ZnInPS (space group R3m), electrons | HSE06 with spin–orbit coupling | maximum S²σ/τ at 300 K: 1.6 ×10¹⁰ W/(m K² s) | maximum S²σ/τ at 600 K: 4.4 ×10¹⁰ W/(m K² s) | maximum S²σ/τ at 900 K: 7.9 ×10¹⁰ W/(m K² s)
tetragonal Ta2VRh (space group No. 123) | r²SCAN | DOS at the Fermi level (SOC included): 0.78 per eV per atom | atomisation energy per atom including spin-orbit effects: 6.57 eV/atom
tetragonal Ni2ZnGe (space group No. 123) | r²SCAN | computed E_g: 0.00 eV
CuAlSeS (space group Cc), (11-1) surface, ending in S over Al and, on the other side, ending in Cu over S | r²SCAN | mean surface excess energy per unit area: 0.58 J m⁻² | mean direction-averaged surface stress (tensile positive): -0.4 N/m
orthorhombic Sr2Si, Si-site N | r2SCAN with HSE06 band edges | 300 K emission peak width (FWHM) for capture of a VBM hole by the 0 charge state: 0.28 eV
orthorhombic Y3Au4In2 (space group No. 38) | r²SCAN | NN Au–In separation: 2.79 Å | first-neighbor distance r(Au–Au): 2.94 Å | NN Y–Au separation: 3.02 Å
Sr3Pd6Bi2Sb (space group P-3m1) | r²SCAN | V/N: 24.0 Å³/atom
monoclinic Sc2Pt2Ga3Al (space group No. 8) | r²SCAN | second-order elastic constant C46: 0.2 GPa
trigonal Sn4SbTe7 (space group No. 164) | r2SCAN+rVV10 | bulk elastic modulus: 34 GPa
tetragonal Hf2ReRh (space group No. 123) | PET-OMat-S (machine-learned potential) | c44: 75.81 GPa | Voigt-Reuss-Hill Poisson ratio ν_VRH: 0.306 | v_L (polycrystal): 4.432 km/s | isotropic aggregate V_S: 2.341 km/s | θ_D^el: 300.2 K
Tl2Te2Se3 (space group C2/m) | r2SCAN+rVV10 | computed E_g: 0.00 eV
wolframite-type MgMoO4, (001) slab, O termination above O and MgMo | r²SCAN | specific surface energy: 1.04 J m⁻²
rhombohedral NaCd4As3 (space group No. 166) | r²SCAN | mean net atomic charge of Na from Bader analysis: 0.85 e | mean net atomic charge of Cd from Bader analysis: 0.52 e | mean net atomic charge of As from Bader analysis: -0.98 e
ilmenite TiSnO3, O-site F | r2SCAN+rVV10 with HSE06 band edges (remark: further charges may be stable) | ZPL (h⁺ capture at q = 0): 1.24 eV | lattice reorganization energy λ (h⁺ capture, initial q = 0): 0.70 eV | mean phonon energy ħω for hole capture at q = 0: 68 meV | HR factor S, lower limit (h⁺ capture, charge state 0): 10.3 | classical activation energy for non-radiative capture of a hole by the defect with charge 0: 0.10 eV
monoclinic CaCu2F6 (space group No. 12) | r2SCAN+U | E_form: -2.64 eV/atom
orthorhombic BaTi4O9 (space group No. 59), H interstitial | HSE | ZPL (h⁺ capture at q = 0): 3.86 eV | lattice reorganization energy λ (h⁺ capture, initial q = 0): 0.97 eV | mean phonon energy ħω for hole capture at q = 0: 90 meV | HR factor S, lower limit (h⁺ capture, charge state 0): 10.7 | classical activation energy for non-radiative capture of a hole by the defect with charge 0: 2.17 eV | peak emission energy E_em for hole capture at charge 0 (if radiative): 2.90 eV
YScGa (space group P-62m) | r²SCAN | CIELAB lightness L*: 76 | redness (a*): 4 | b* value: 8 | C*: 9
IrO2 deposited on Si(100) | r2SCAN with HSE06 band edges (remark: this method failed a lab check: a barrier's change between two nitrides or other such compounds on Si or Ge) | n-type barrier height: 0.584 eV | p-type barrier height: 0.535 eV
m-ZrO2, O-site N complexed with Zr-site Sc | r²SCAN | lowest energy found relative to the nearest-neighbour configuration for defects 3.88 Å apart in charge state -2: -0.17 eV | lowest energy found relative to the nearest-neighbour configuration for defects 4.05 Å apart in charge state -2: -0.15 eV | lowest energy found relative to the nearest-neighbour configuration for defects 4.27 Å apart in charge state -2: -0.17 eV | lowest energy found relative to the nearest-neighbour configuration for defects 4.4 Å apart in charge state -2: -0.19 eV | lowest energy found relative to the nearest-neighbour configuration for defects 4.47 Å apart in charge state -2: -0.17 eV | lowest energy found relative to the nearest-neighbour configuration for defects 4.52 Å apart in charge state -2: -0.14 eV
tetragonal MgNiIn (space group No. 107) | SevenNet-l3i5 (machine-learned potential) | lowest zone-center optical phonon frequency (negative if imaginary): 146.1 cm-1
orthorhombic YSiO2N (space group No. 63) | r²SCAN (remark: has imaginary modes) | most imaginary phonon frequency: -22 cm-1 | maximum phonon frequency: 1103 cm-1 | highest Γ-point LO phonon wavenumber: 1103 cm-1
CaSnN2 (space group R-3m) | GGA-PBEsol | static k value: 22.4
monoclinic RaAgBr3 (space group No. 12) | r2SCAN+rVV10 | ΔE(VB1–VB2): 0.17 eV
tetragonal Ti5Sb3 (space group No. 140), (101) slab, 12.0 Å thick film | DFT-LDA | work function: 3.96 eV
MgSb2O6(001) (P42/mnm) covered by Zr2InN(0001) (P63/mmc) | r2SCAN+rVV10 with HSE06 band edges (remark: this method failed a lab check: a barrier's change between two metals on one substrate) | n-type barrier height: 0.223 eV | p-type barrier height: 3.05 eV
orthorhombic LuTc4Ge2 (space group No. 65) | r²SCAN | mean imaginary part of the interband dielectric function from 800 to 2500 nm: 26
monoclinic TiSn9O20 (space group No. 12), at T = 300 K | r²SCAN | a-axis lattice thermal conductivity of a single 100 nm grain: 14 W m-1 K-1 | lattice thermal conductivity along the b axis within a single 100 nm grain: 13 W m-1 K-1 | lattice thermal conductivity along the c axis within a single 100 nm grain: 12 W m-1 K-1
Cmcm YGe(001) on Fm-3m MgO(100) | r2SCAN+rVV10 with HSE06 band edges (remark: this method failed a lab check: a barrier's change between two metals on one substrate) | n-type barrier height: 2.41 eV | p-type barrier height: 4.29 eV
tetragonal ordered Ta0.2Nb0.8Mn (space group No. 123) | r²SCAN | DOS at the Fermi level (SOC included): 0.29 per eV per atom | atomisation energy per atom including spin-orbit effects: 4.92 eV/atom
L12 TaRh3, +6.75% shear deformation between [110] and [001] | PET-OMat-S (machine-learned potential) | lowest zone-center optical phonon frequency (negative if imaginary): 89.56 cm-1
orthorhombic ordered Mg0.5Zn0.5Pd (space group No. 71) | AM05 | density of electronic states g(E) within roughly 0.4 eV on either side of the Fermi level: 0.235 states/eV per atom
calcite CaCO3 (space group R-3c) | r²SCAN | effective mass of electrons: 2.10 m₀